At the DFT-r2SCAN level, Gd2Zr2O7 (gadolinium zirconate) (space group P21/c) shows a m_e* of 5.10 mₑ.